IrS$_{2}$Tl (No. 166) by r²SCAN+rVV10 -> unit cell volume (hexagonal axes, Z = 3) 241.7 Å³
Ag$_{3}$Bi$_{2}$FrRb$_{2}$ (No. 166) by PET-MAD-S 1.6 (machine-learned potential) -> unit cell volume (hexagonal axes, 24 atoms) 889.2 Å³
Sb3Se2 (I4/mmm) by rVV10 -> unit cell volume 279.1 Å³, number of formula units Z 2
V2FePd5 (I4/mmm) by r²SCAN (remark: doubtful) -> unit cell volume 231.1 Å³, number of formula units Z 2, volume per atom 14.45 Å³